triclinic CuTeF6 (P-1); r2SCAN; elastic stiffness constant C45 -3.5 GPa; elastic stiffness constant C46 -1.3 GPa; elastic stiffness constant C56 13.5 GPa